Calculated properties

TiSiC2 [P-4m2], at 10 GPa / GGA-PBEsol / lowest optical phonon at the zone centre (negative if imaginary): 249.3 cm⁻¹ / mean lattice thermal conductivity at 300 K: 68.06 W/(m K) / lattice thermal conductivity across the c axis at 300 K: 84.67 W/(m K) / mean lattice thermal conductivity at 300 K with a single isotope of each element: 72.48 W/(m K)
NiB₄ [R3̄m, rhombohedral], ε_biax = -2% in the (0001) plane / r²SCAN / lowest optical phonon at the zone centre (negative if imaginary): 293.7 cm⁻¹
RbKCaH₄ [I4mm, tetragonal], applied [001]–[100] shear of +3.6% / GGA-PBEsol / lowest optical phonon at the zone centre (negative if imaginary): 64.98 cm⁻¹ / mean electronic relative permittivity: 3.072 / long-wavelength refractive index (mean over directions): 1.753
PbTiF₆ [Fm3̄m, cubic], +3% strain applied along the [001] axis / r²SCAN / lowest optical phonon at the zone centre (negative if imaginary): -27.38 cm⁻¹ / mean electronic relative permittivity: 2.352 / long-wavelength refractive index (mean over directions): 1.534